Computed values

When CdZnSn2As4 in I-4 is calculated with r²SCAN with spin–orbit coupling (remark: The undoped crystal's own electrons and holes change the coefficient by 10 μV/K or more up to 10¹⁸ per cm³ at 300 K, up to 10¹⁹ at 600 K and up to 10²⁰ at 900 K, and the second set's often at heavier doping and lower temperature too. Those values, of which some even have their sign reversed, hang on the gap, and on giving electrons and holes the same relaxation time. r2SCAN usually makes a gap too narrow. HSE06 gives these bands a gap of 0.45 eV), the intrinsic conductivity normalised by the relaxation time τ at 300 K is 0.17 ×10¹⁸ per Ω m s, the intrinsic conductivity normalised by the relaxation time τ at 600 K is 0.69 ×10¹⁸ per Ω m s and the intrinsic conductivity normalised by the relaxation time τ at 900 K is 1.5 ×10¹⁸ per Ω m s.

When Cu2TiTe3 in C2/m is calculated with r²SCAN with spin–orbit coupling (remark: The undoped crystal's own electrons and holes change the coefficient by 10 μV/K or more up to 10²⁰ per cm³ at 300 K, up to 10²⁰ at 600 K and up to 10²⁰ at 900 K, and the second set's often at heavier doping and lower temperature too. Those values hang on the overlap, and on giving electrons and holes the same relaxation time. r2SCAN can close a real gap), the intrinsic conductivity normalised by the relaxation time τ at 300 K is 2.6 ×10¹⁸ per Ω m s, the intrinsic conductivity normalised by the relaxation time τ at 600 K is 6.4 ×10¹⁸ per Ω m s and the intrinsic conductivity normalised by the relaxation time τ at 900 K is 10 ×10¹⁸ per Ω m s.

We ran r²SCAN with spin–orbit coupling on ThGa2 in I41/amd (remark: The undoped crystal's own electrons and holes change the coefficient by 10 μV/K or more up to 10²⁰ per cm³ at 300 K, up to 10²⁰ at 600 K and up to 10²¹ at 900 K, and the second set's often at heavier doping and lower temperature too. Those values hang on the overlap, and on giving electrons and holes the same relaxation time. r2SCAN can close a real gap. HSE06 gives these bands no gap) and found that its intrinsic electrical conductivity in the a direction divided by the relaxation time at 300 K is 30 ×10¹⁸ per Ω m s, its intrinsic electrical conductivity in the a direction divided by the relaxation time at 600 K is 60 ×10¹⁸ per Ω m s, its intrinsic electrical conductivity in the a direction divided by the relaxation time at 900 K is 90 ×10¹⁸ per Ω m s, its intrinsic c-axis conductivity per unit relaxation time (σc/τ) at T = 300 K is 26 ×10¹⁸ per Ω m s, its intrinsic c-axis conductivity per unit relaxation time (σc/τ) at T = 600 K is 49 ×10¹⁸ per Ω m s and its intrinsic c-axis conductivity per unit relaxation time (σc/τ) at T = 900 K is 73 ×10¹⁸ per Ω m s.

When CaSn2S3 in I4/mmm is calculated with r²SCAN with spin–orbit coupling (remark: The undoped crystal's own electrons and holes change the coefficient by 10 μV/K or more up to 10¹⁹ per cm³ at 600 K and up to 10¹⁹ at 900 K, and the second set's often at heavier doping and lower temperature too. Those values hang on the gap, and on giving electrons and holes the same relaxation time. r2SCAN usually makes a gap too narrow. HSE06 gives these bands a gap of 0.47 eV), the intrinsic electrical conductivity in the a direction divided by the relaxation time at 300 K is 0.015 ×10¹⁸ per Ω m s, the intrinsic electrical conductivity in the a direction divided by the relaxation time at 600 K is 0.76 ×10¹⁸ per Ω m s, the intrinsic electrical conductivity in the a direction divided by the relaxation time at 900 K is 3.4 ×10¹⁸ per Ω m s, the intrinsic c-axis conductivity per unit relaxation time (σc/τ) at T = 300 K is 0.0010 ×10¹⁸ per Ω m s, the intrinsic c-axis conductivity per unit relaxation time (σc/τ) at T = 600 K is 0.045 ×10¹⁸ per Ω m s and the intrinsic c-axis conductivity per unit relaxation time (σc/τ) at T = 900 K is 0.18 ×10¹⁸ per Ω m s.

We ran r²SCAN with spin–orbit coupling on YAgSn in P63mc (remark: The undoped crystal's own electrons and holes change the coefficient by 10 μV/K or more up to 10²⁰ per cm³ at 300 K, up to 10²⁰ at 600 K and up to 10²¹ at 900 K, and the second set's often at heavier doping and lower temperature too. Those values, of which some even have their sign reversed, hang on the overlap, and on giving electrons and holes the same relaxation time. r2SCAN can close a real gap. HSE06 gives these bands no gap) and found that its intrinsic electrical conductivity in the a direction divided by the relaxation time at 300 K is 82 ×10¹⁸ per Ω m s, its intrinsic electrical conductivity in the a direction divided by the relaxation time at 600 K is 82 ×10¹⁸ per Ω m s, its intrinsic electrical conductivity in the a direction divided by the relaxation time at 900 K is 82 ×10¹⁸ per Ω m s, its intrinsic c-axis conductivity per unit relaxation time (σc/τ) at T = 300 K is 31 ×10¹⁸ per Ω m s, its intrinsic c-axis conductivity per unit relaxation time (σc/τ) at T = 600 K is 32 ×10¹⁸ per Ω m s and its intrinsic c-axis conductivity per unit relaxation time (σc/τ) at T = 900 K is 35 ×10¹⁸ per Ω m s.

When BaSrSn in Pnma is calculated with HSE06 with spin–orbit coupling, the intrinsic conductivity normalised by the relaxation time τ at 300 K is 0.0030 ×10¹⁸ per Ω m s, the intrinsic conductivity normalised by the relaxation time τ at 600 K is 0.21 ×10¹⁸ per Ω m s and the intrinsic conductivity normalised by the relaxation time τ at 900 K is 1.1 ×10¹⁸ per Ω m s.

When CsNdTe2 in R-3m is calculated with r²SCAN with spin–orbit coupling, the intrinsic electrical conductivity in the a direction divided by the relaxation time at 600 K is 4.3e-05 ×10¹⁸ per Ω m s, the intrinsic electrical conductivity in the a direction divided by the relaxation time at 900 K is 0.0045 ×10¹⁸ per Ω m s, the intrinsic c-axis conductivity per unit relaxation time (σc/τ) at T = 600 K is 1.5e-05 ×10¹⁸ per Ω m s and the intrinsic c-axis conductivity per unit relaxation time (σc/τ) at T = 900 K is 0.0015 ×10¹⁸ per Ω m s.

When BiInSe2 in R3m is calculated with r²SCAN with spin–orbit coupling (remark: The undoped crystal's own electrons and holes change the coefficient by 10 μV/K or more up to 10¹⁸ per cm³ at 300 K, up to 10¹⁹ at 600 K and up to 10²⁰ at 900 K, and the second set's often at heavier doping and lower temperature too. Those values hang on the gap, and on giving electrons and holes the same relaxation time. r2SCAN usually makes a gap too narrow. HSE06 gives these bands a gap of 0.20 eV), the intrinsic conductivity normalised by the relaxation time τ at 300 K is 0.041 ×10¹⁸ per Ω m s, the intrinsic conductivity normalised by the relaxation time τ at 600 K is 0.83 ×10¹⁸ per Ω m s and the intrinsic conductivity normalised by the relaxation time τ at 900 K is 3.4 ×10¹⁸ per Ω m s.

We ran HSE06 with spin–orbit coupling on ordered Bi2Te0.5S2.5 in C2/m and found that its smallest eigenvalue of the σ/τ tensor at zero doping and 300 K is 0.0019 ×10¹⁸ per Ω m s, its smallest eigenvalue of the σ/τ tensor at zero doping and 600 K is 0.18 ×10¹⁸ per Ω m s and its smallest eigenvalue of the σ/τ tensor at zero doping and 900 K is 0.86 ×10¹⁸ per Ω m s.

We ran r²SCAN with spin–orbit coupling on Ti3Ni4Sb4 in I-42m (remark: The undoped crystal's own electrons and holes change the coefficient by 10 μV/K or more up to 10¹⁸ per cm³ at 600 K and up to 10²⁰ at 900 K, and the second set's often at heavier doping and lower temperature too. Those values, of which some even have their sign reversed, hang on the gap, and on giving electrons and holes the same relaxation time. HSE06 gives these bands a gap of 0.81 eV) and found that its intrinsic electrical conductivity in the a direction divided by the relaxation time at 600 K is 0.014 ×10¹⁸ per Ω m s, its intrinsic electrical conductivity in the a direction divided by the relaxation time at 900 K is 0.24 ×10¹⁸ per Ω m s, its intrinsic c-axis conductivity per unit relaxation time (σc/τ) at T = 600 K is 0.015 ×10¹⁸ per Ω m s and its intrinsic c-axis conductivity per unit relaxation time (σc/τ) at T = 900 K is 0.28 ×10¹⁸ per Ω m s.

When TlCu2TaS4 in Ama2 is calculated with r²SCAN with spin–orbit coupling, the intrinsic electrical conductivity in the a direction divided by the relaxation time at 900 K is 0.00032 ×10¹⁸ per Ω m s, the relaxation-time-normalized electrical conductivity of the undoped crystal parallel to the b axis at 900 K is 0.00016 ×10¹⁸ per Ω m s and the intrinsic c-axis conductivity per unit relaxation time (σc/τ) at T = 900 K is 0.00018 ×10¹⁸ per Ω m s.

We ran HSE06 with spin–orbit coupling on La4N2Te2Se in C2/m and found that its relaxation-time-normalized electrical conductivity of the undoped crystal along its most conductive axis at 600 K is 9.1e-05 ×10¹⁸ per Ω m s, its relaxation-time-normalized electrical conductivity of the undoped crystal along its most conductive axis at 900 K is 0.0092 ×10¹⁸ per Ω m s, its second-largest eigenvalue of the σ/τ tensor at zero doping and 600 K is 6.6e-05 ×10¹⁸ per Ω m s, its second-largest eigenvalue of the σ/τ tensor at zero doping and 900 K is 0.0048 ×10¹⁸ per Ω m s, its smallest eigenvalue of the σ/τ tensor at zero doping and 600 K is 3.2e-05 ×10¹⁸ per Ω m s and its smallest eigenvalue of the σ/τ tensor at zero doping and 900 K is 0.0023 ×10¹⁸ per Ω m s.

We ran r²SCAN with spin–orbit coupling on YBiS3 in P21/m and found that its relaxation-time-normalized electrical conductivity of the undoped crystal along its most conductive axis at 900 K is 0.0010 ×10¹⁸ per Ω m s, its second-largest eigenvalue of the σ/τ tensor at zero doping and 900 K is 0.00080 ×10¹⁸ per Ω m s and its smallest eigenvalue of the σ/τ tensor at zero doping and 900 K is 0.00026 ×10¹⁸ per Ω m s.

We ran HSE06 with spin–orbit coupling on Mg3Nb6O11 in P-3m1 and found that its intrinsic conductivity normalised by the relaxation time τ at 600 K is 8.8e-05 ×10¹⁸ per Ω m s and its intrinsic conductivity normalised by the relaxation time τ at 900 K is 0.0074 ×10¹⁸ per Ω m s.

We ran r²SCAN with spin–orbit coupling on AgAlSnTe4 in I-4 (remark: The undoped crystal's own electrons and holes change the coefficient by 10 μV/K or more up to 10¹⁹ per cm³ at 900 K, and the second set's often at heavier doping and lower temperature too. Those values hang on the gap, and on giving electrons and holes the same relaxation time. r2SCAN usually makes a gap too narrow. HSE06 gives these bands a gap of 0.96 eV) and found that its intrinsic conductivity normalised by the relaxation time τ at 300 K is 1e-05 ×10¹⁸ per Ω m s, its intrinsic conductivity normalised by the relaxation time τ at 600 K is 0.0079 ×10¹⁸ per Ω m s and its intrinsic conductivity normalised by the relaxation time τ at 900 K is 0.10 ×10¹⁸ per Ω m s.

When ordered Ba1.5Sr0.5Ge in Ibam is calculated with HSE06 with spin–orbit coupling, the intrinsic electrical conductivity in the a direction divided by the relaxation time at 300 K is 0.013 ×10¹⁸ per Ω m s, the intrinsic electrical conductivity in the a direction divided by the relaxation time at 600 K is 0.39 ×10¹⁸ per Ω m s, the intrinsic electrical conductivity in the a direction divided by the relaxation time at 900 K is 1.6 ×10¹⁸ per Ω m s, the relaxation-time-normalized electrical conductivity of the undoped crystal parallel to the b axis at 300 K is 0.0020 ×10¹⁸ per Ω m s, the relaxation-time-normalized electrical conductivity of the undoped crystal parallel to the b axis at 600 K is 0.067 ×10¹⁸ per Ω m s and the relaxation-time-normalized electrical conductivity of the undoped crystal parallel to the b axis at 900 K is 0.30 ×10¹⁸ per Ω m s.